DFT results

We ran DFT (r2SCAN) on In2Zr6P3Se6 (space group P63/m) and found that its unit cell volume is 802.1 Å³ and its number of atoms in the cell is 34.
When Au3Cu (space group No. 123) is calculated with DFT-PBEsol, the volume of the conventional unit cell (Z = 1) is 62.42 Å³ and the volume per atom is 15.60 Å³.
When Be2SiC2 (space group No. 115) is calculated with DFT (r2SCAN), the unit cell volume is 40.55 Å³ and the number of atoms in the cell is 5.
We ran DFT (r2SCAN) on MoSi2-type Zr2Pd (space group I4/mmm) and found that its unit cell volume (6 atoms) is 120.1 Å³.
When Ba4Ni2O7 (space group No. 12) is calculated with DFT (r2SCAN), the unit cell volume (26 atoms) is 410.3 Å³.
We ran AM05 on InGaP2 (space group No. 156) and found that its cell volume is 91.09 Å³, its number of formula units Z is 1 and its volume per atom is 22.77 Å³.
We ran PET-OMat-S (machine-learned potential) on Cs2PdAs2 (space group Cmcm) and found that its volume of the conventional unit cell is 715.7 Å³ and its number of atoms in the cell is 20.
We ran MACE-MPA-0 (machine-learned potential) on AuPd2SnBi (space group No. 156) and found that its cell volume V (Z = 1) is 119.4 Å³.